HSE06+D3 run on orthorhombic Be₄PoTe₃ in Pmn2₁, orthorhombic finished: computed minimum direct band gap = 2.65 eV, bandgap calculated with spin–orbit coupling (SOC) = 2.05 eV, D_calc = 5.98 g/cm³
hybrid DFT (HSE06) run on monoclinic C₆H₈CuIN₂ in P2₁/c, monoclinic finished: computed minimum direct band gap = 2.23 eV, bandgap calculated with spin–orbit coupling (SOC) = 1.69 eV, computed min. direct gap (incl. SOC) = 2.15 eV
hybrid DFT (HSE06) run on Hf(CN2)2 in C2/c finished: computed minimum direct band gap = 3.84 eV
hybrid DFT (HSE06) run on monoclinic scandium indium fluoride (ScIn₂F₅) in C2/c, monoclinic finished: computed minimum direct band gap = 3.18 eV, bandgap calculated with spin–orbit coupling (SOC) = 2.74 eV
hybrid DFT (HSE06) run on cubic thorium osmium phosphide (ThOs₄P₁₂) in Im3̄, cubic finished: computed minimum direct band gap = 1.23 eV, bandgap calculated with spin–orbit coupling (SOC) = 0.73 eV, computed min. direct gap (incl. SOC) = 1.02 eV
DFT (r2SCAN) run on monoclinic ordered Sr₀.₅Ca₀.₅O₂ in C2/m, monoclinic finished: computed minimum direct band gap = 2.98 eV
hybrid DFT (HSE06) run on monoclinic potassium sodium silver phosphide (K₃NaAg₂P₂) in Pm, monoclinic finished: computed minimum direct band gap = 1.89 eV, bandgap calculated with spin–orbit coupling (SOC) = 1.62 eV
hybrid DFT (HSE06) run on Bi2Se2S in R3m finished: computed minimum direct band gap = 1.11 eV, bandgap calculated with spin–orbit coupling (SOC) = 0.38 eV, computed min. direct gap (incl. SOC) = 0.38 eV
hybrid DFT (HSE06) run on monoclinic cesium rubidium zirconium oxide (CsRbZrO₃) in C2/c, monoclinic finished: computed minimum direct band gap = 4.94 eV, bandgap calculated with spin–orbit coupling (SOC) = 4.94 eV
hybrid DFT (HSE06) run on cubic radium titanium oxide (RaTiO₃) in Pm3̄m, cubic finished: computed minimum direct band gap = 3.03 eV, bandgap calculated with spin–orbit coupling (SOC) = 2.79 eV, computed min. direct gap (incl. SOC) = 2.79 eV
hybrid DFT (HSE06) run on ilmenite-type MgO₃Sn in R3̄, rhombohedral finished: computed minimum direct band gap = 4.73 eV, bandgap calculated with spin–orbit coupling (SOC) = 4.52 eV; vs lab value: MgO3Sn (phase not stated): optical gap 3.38 eV (film, direct allowed, spray-deposited from 1:1 Mg:Sn solution, annealed at 500 C, Tauc plot)
hybrid DFT (HSE06) run on MgTe6O13 in R-3 finished: computed minimum direct band gap = 4.36 eV, bandgap calculated with spin–orbit coupling (SOC) = 4.20 eV, computed min. direct gap (incl. SOC) = 4.27 eV
hybrid DFT (HSE06) run on orthorhombic calcium yttrium chromium oxide (CaYCr₂O₈) in F222, orthorhombic finished: computed minimum direct band gap = 1.81 eV
hybrid DFT (HSE06) run on monoclinic C₂KLaO₆ in C2/c, monoclinic finished: computed minimum direct band gap = 6.21 eV, bandgap calculated with spin–orbit coupling (SOC) = 6.21 eV
HSEsol run on tetragonal LaVO4 in I41/amd finished: computed minimum direct band gap = 4.70 eV, D_calc = 4.76 g/cm³
hybrid DFT (HSE06) run on orthorhombic barium neodymium nickel oxide (BaNd₂NiO₅) in Immm, orthorhombic (remark: 4f levels left out) finished: computed minimum direct band gap = 3.74 eV